{"compound": "NbSe3(001)/Pb(110) interface", "method": "r²SCAN+rVV10", "work of separation [J/m²]": 0.705, "shortest interatomic distance across the interface [Å]": 2.90}
{"compound": "rhombohedral AlGePo", "space_group": "R-3m", "method": "r²SCAN+rVV10", "density of states at the Fermi energy including spin-orbit interaction [per eV per atom]": 0.001}